DFT results

[r2SCAN+U+rVV10] iron rhenium chloride Fe2ReCl10 [C2/m, No. 12] (remark: the magnetic order is undecided): largest atomic moment = 4.02 μB, magnetisation = 0.27 T, lead of parallel spins over the best other order = -43.7 meV per magnetic atom
[DFT-PBEsol] potassium sodium aluminum hydride KNa2AlH6 [R3, No. 146]: volume = 12.1 Å³ per atom
[DFT-PBE] rock-salt HgSe [Fm-3m]: energy of formation = -0.06 eV per atom [observed: HgSe (sphalerite, F-43m): formation enthalpy -58.6 kJ/mol, or -0.304 eV/atom]
[DFT (r2SCAN)] delafossite AgRhO2 [R-3m, No. 166]: electronic permittivity by r2SCAN = 10.29
[r2SCAN+rVV10] Cs3InP2 [C2/m]: density = 3.59 g/cm³, energy above competing phases = 89 meV/atom, cohesive energy = 2.47 eV/atom
[DFT (r2SCAN)] Si3ON3H [Cc]: volume = 12.3 Å³ per atom
[DFT (r2SCAN)] Sr2ScSn2 [Cmmm]: density = 4.65 g/cm³, energy above competing phases = 41 meV/atom, cohesive energy = 3.55 eV/atom, states at Fermi level = 0.23 per eV per atom
[DFT-PBEsol] beta-Sn [I41/amd, No. 141]: lowest optical phonon at the zone centre (negative if imaginary) = 44.74 cm⁻¹
[r2SCAN+rVV10] Li3CuBr3Cl [P3m1, No. 156]: volume = 22.7 Å³ per atom
[DFT (r2SCAN)] thallium silver fluoride TlAgF6 [P-1, No. 2]: density = 5.84 g/cm³, cohesive energy = 2.82 eV/atom
[DFT (r2SCAN)] thorium tin sulfide ThSnS [P4/nmm, No. 129]: net moment = 0.00 μB per atom
[HSE06 with spin-orbit coupling] TlLaO2 [R3m]: band gap with spin-orbit coupling in HSE06 = 2.86 eV, spin splitting at the valence edge in HSE06 = 2 meV, Rashba coefficient of the valence edge in HSE06 = 0.13 eV Å, share of the valence edge's spins on one axis in HSE06 = 87 %, overall share of the valence edge's spins on one axis in HSE06 = 50 %, spin splitting at the conduction edge in HSE06 = 2 meV
[DFT-PBE] TiMoSiC [P63mc, No. 186]: density of states within about 0.2 eV of the Fermi level = 0.379 states/eV per atom
[DFT-PBEsol] Heusler HfPd2Al: density of states within about 0.2 eV of the Fermi level = 0.583 states/eV per atom, mean Fermi velocity = 4.679 10⁵ m/s
[PET-OMat-S (machine-learned potential)] hafnium platinum silicide HfPtSi [F-43m, No. 216]: lowest optical phonon at the zone centre (negative if imaginary) = 178.2 cm⁻¹
[r2SCAN+rVV10] intermetallic HfAuAl [F-43m, No. 216]: density = 11.04 g/cm³, energy above competing phases = 37 meV/atom, cohesive energy = 5.32 eV/atom